Within DFT-HSE06, F13SSr4Zn3 in Pm, no. 6 (dopants on nearby sites) is found to have a minimum distance between the two sulfur atoms of 2.083 angstrom.